Compound, Symmetry, System, Functional, Remark, Result
(0 1 0)-oriented alpha-La₂S₃ surface, -, 8.2 Å thick, LDA, -, surface ionization energy 5.1 eV
MoSe₂ (molybdenum selenide), -, "2D form, bilayer, 0° twist, Se atop Se", PBE+D3(BJ), -, ionization energy 5.3 eV
InGaTe₂ (indium gallium telluride), -, 2D form, HSE06, doubtful, ionization energy 5.7 eV
Ge₂SeTe, -, "2D form, both in-plane lattice constants changed by +0.5%", r²SCAN+rVV10, -, ionization energy 4.4 eV
V₂Se₃Te, -, 2D form, PBE, doubtful, ionization energy 5.0 eV
(112̄0)-oriented CdSnPSb surface, #160, 6.6 Å thick, PBE+D3, -, surface ionization energy 5.0 eV
(0001)-oriented brucite-type Zn(OH)₂ surface, -, -, r²SCAN+rVV10, -, surface ionization energy 4.0 eV
(0 0 1)-oriented BaSeS₃ surface, #11, 13.6 Å thick, PBEsol, -, surface ionization energy 4.9 eV
CdZnTe₂ (cadmium zinc telluride), -, "(110)-oriented slab, thickness t ≈ 9 Å", PBE+D3(BJ), -, ionization energy 4.9 eV
ScCu₂InO₄ (scandium copper indium oxide), #12, "(0 1 0)-oriented surface, 8.1 Å thick", MS2, -, surface ionization energy 4.2 eV
WTe₂ (tungsten telluride), -, 2D form, HSE06, -, ionization energy 5.0 eV
(1 1 0)-oriented HfSiTe₄ surface, #36, 11.4 Å thick, LAK, -, surface ionization energy 4.8 eV